Computed values

According to DFT-r2SCAN, tetragonal CuMn2LiAs2 (space group P4/nmm) has a cell volume (12 atoms) of 194.0 Å³.
At the DFT-r2SCAN level, tetragonal ZnK2CsH5 (space group I4/mcm) shows a cell volume of 690.5 Å³ and a number of formula units Z of 4.
According to DFT-PBEsol, La2S2Te (space group P-3m1) has a cell volume of 145.6 Å³ and a number of formula units Z of 1.
At the DFT-PBEsol level, cubic SiO2 (space group P2_13) shows a cell volume (24 atoms) of 366.4 Å³ and a volume per atom of 15.27 Å³.
According to SevenNet-0 (machine-learned potential), rhombohedral Ga3InP2Sb2 (space group R3m) has a cell volume (hexagonal axes) of 640.0 Å³, a number of formula units Z of 3 and a volume per atom of 26.67 Å³.
According to DFT-PBEsol, orthorhombic Ta2HgO6 (space group Imm2) has a cell volume (Z = 2) of 234.3 Å³.
According to DFT-HSE06, rhombohedral V3Mg4O7 (space group R-3) has a cell volume (hexagonal axes, 84 atoms) of 801.4 Å³.
At the r²SCAN+rVV10 level, orthorhombic TiMnO4 (space group Cmmm) shows a cell volume of 117.0 Å³ and a number of atoms in the cell of 12.
At the SevenNet-0+D3(BJ) (machine-learned potential) level, cubic perovskite PbGeO3 shows a cell volume of 57.88 Å³, a number of atoms in the cell of 5 and a volume per atom of 11.58 Å³.
At the optB86b-vdW level, trigonal Bi4Ac5CsS2 (space group P-3m1) shows a cell volume (Z = 1) of 458.0 Å³ and a volume per atom of 38.17 Å³.
According to HSE12s, orthorhombic ZnIrLa (space group Imma) has a cell volume of 232.5 Å³ and a number of atoms in the cell of 12.
According to rSCAN, β-HgS (space group F-43m) has a cell volume of 209.2 Å³ and a number of atoms in the cell of 8.
At the DFT-HSE06 level, tetragonal Ag2Ba2SeTeF2 (space group P4mm) shows a cell volume of 191.6 Å³, a number of formula units Z of 1 and a volume per atom of 23.95 Å³.
At the MACE-MPA-0 (machine-learned potential) level, trigonal Nb3Hf3C4 (space group P3m1) shows a cell volume (10 atoms) of 143.2 Å³.
At the DFT-r2SCAN level, LiNbO3-type ZnGeO3 (space group R3c) shows a cell volume (hexagonal axes) of 284.4 Å³ and a number of atoms in the cell of 30.
According to DFT-HSE06, rhombohedral W5Ta2 (space group R-3m) has a cell volume (hexagonal axes) of 343.2 Å³, a number of formula units Z of 3 and a volume per atom of 16.34 Å³.
According to r²SCAN+rVV10, orthorhombic Au2KRbS2 (space group Amm2) has a cell volume of 331.4 Å³, a number of formula units Z of 2 and a volume per atom of 27.62 Å³.
According to DFT-PBEsol, Au (space group Im-3m) has a cell volume of 34.07 Å³, a number of atoms in the cell of 2 and a volume per atom of 17.03 Å³.
At the DFT-HSE06 level, rhombohedral Zr2NaPTe2 (space group R-3m) shows a cell volume (hexagonal axes) of 432.5 Å³ and a number of atoms in the cell of 18.
At the DFT-PBE level, orthorhombic Co2W2CS (space group Pmn2_1) shows a cell volume (12 atoms) of 138.8 Å³.
At the r²SCAN+rVV10 level, Zr6Mo12O47Te (space group Cm) shows a cell volume (Z = 2) of 2116 Å³ and a volume per atom of 16.03 Å³.
According to SevenNet-0 (machine-learned potential), monoclinic NiCuNaSe2 (space group Cm) has a cell volume of 193.2 Å³, a number of formula units Z of 2 and a volume per atom of 19.32 Å³.
At the DFT-PBE level, wurtzite CdTe (space group P63mc) shows a cell volume of 145.1 Å³ and a number of formula units Z of 2.
At the DFT-r2SCAN level, V4Au (space group Fmmm) shows a cell volume of 283.2 Å³ and a number of atoms in the cell of 20.